Task: estimate the r²SCAN result for ScNiSi2 (Cmcm).
Answer: Sc-site Vzz 2.51 ×10²¹ V/m², Sc-site field-gradient asymmetry parameter 0.25, abs(CQ) for Sc 13.4 MHz, highest Sc NQR frequency 2.85 MHz, Ni-site Vzz -0.80 ×10²¹ V/m² and Ni-site field-gradient asymmetry parameter 0.09

Task: estimate the r²SCAN result for Sn6Ir4Ca (I-42m).
Answer: Im ε_inter at ħω = 0.5 eV 15, Im ε_inter at ħω = 0.75 eV 5.5, Im ε_inter at ħω = 1 eV 9.5, Im ε_inter at ħω = 1.25 eV 11, Im ε_inter at ħω = 1.5 eV 8.8 and Im ε_inter at ħω = 2 eV 9.2

Task: estimate the HSE06+D3 result for a sheet of ReTe2 (P-1) (1 layer).
Answer: E_vac − E_CBM 3.52 eV

Q: What does r2SCAN+rVV10 with HSE06 band edges give for selenium-site fluorine (F_Se) in VAg3Se3S (R3m)?
A: The N_unpaired (q = +1) is 0.00 and the N_unpaired (q = 0) is 1.

Task: estimate the r²SCAN result for Ti5NbAl2 (I4/mmm).
Answer: shortest Ti–Nb bond length 2.79 Å, shortest Ti–Ti bond length 2.79 Å and shortest Ti–Al bond length 2.81 Å

Q: What does r2SCAN+rVV10 give for a neutral magnesium vacancy (V_Mg) in CuMg2As2O8 (P-1) (supercell of 26 atoms)?
A: The total spin magnetic moment of the cell is 0.000 Bohr magnetons and the largest local magnetic moment (spin contribution) is 0.000 Bohr magnetons.

Task: estimate the GGA-PBEsol result for SnCuScS3 (P2_1/m) (using the YCuSnS3 cell parameters).
Answer: minimum optical phonon frequency ω_min at the Γ point (imaginary modes negative) 46.94 cm⁻¹

Q: What does r²SCAN give for Ga2SnO4 (Ama2)?
A: The theoretical density is 5.12 g/cm^3, the ΔE vs. competing phases is 69 meV atom⁻¹ and the E_coh is 4.72 eV per atom.